compound & symmetry & theory & volume of the unit cell [Å³] & number of atoms in the cell \\
\hline
Pb2Hg2SeSTe2 & Pmm2 & SevenNet-0 (machine-learned potential) & 299.6 & 8 \\